Compound; Symmetry; Theory; Mean bond length between the Sc site and its 6 nearest neighbours [Å]
monoclinic BiScS3; P21/m; DFT (r2SCAN); 2.599